First-principles data

Calculations on monoclinic KTl₂SbF₆ (space group P2₁/c) with r2SCAN yield a volume of the conventional unit cell of 397.6 Å³ and a number of atoms in the cell of 20.